Computed values

At the r2SCAN+U+rVV10 level, F11OV3 [Pc, No. 7] shows a critical temperature for antiferromagnetic order of 12 K, a magnetic transition temperature from mean-field theory (MFT) of 27 K, a Curie–Weiss temperature of -26 K, an energy span of the magnon dispersion of 14 meV and a maximum magnon velocity v_max of 5.6 km/s. At the r²SCAN level, HfAu2Zn [P4/mmm] shows an absorptive part of the interband relative permittivity at 3 eV of 13 and an absorptive part of the interband relative permittivity at 5 eV of 8.5. According to r²SCAN, AlGe3Ni4Sr2 [P-4m2, No. 115] has an absorptive part of the interband relative permittivity at 3 eV of 7.5 and an absorptive part of the interband relative permittivity at 5 eV of 5.9. At the r2SCAN+U level, Am2CuMnO6 [P21/c, No. 14] shows a magnitude of C_Q(Mn) of 12.5 MHz and a Mn NQR frequency ν_NQR (highest line) of 3.62 MHz. At the r²SCAN level, a neutral missing oxygen atom (v_O) in Ag2O11Ta4 [R-3c, No. 167] (Wyckoff 12c, x = 0, y = 0, z = 0.09, oxygen-rich) shows a formation energy E_f of 4.77 eV. At the r²SCAN level, the (10-10) surface of Ba2MgIn6 [P-3m1] (ending in In over Ba) shows an E_surf of 0.51 J/m2. At the r2SCAN+rVV10 level, Mg2PaRb3Se6 [C2/m, No. 12] shows an electron effective mass for density of states calculations of 27 m0, an effective density of states for electrons at T = 300 K of 3.4e+21 per cm³, an energy separation between the two lowest conduction bands of 0.17 eV, an effective mass (holes) of 1.3 m0, a DOS effective mass m*_DOS (holes) of 2.5 m0 and an effective valence band density of states (300 K) of 1e+20 per cm³. At the r²SCAN level, BaMg5Ga3 [Cmcm] shows a C_abs/V of a small sphere in water (400–700 nm) of 15 μm²/μm³ and a C_abs/V of a small sphere in water (700–1350 nm) of 5.3 μm²/μm³.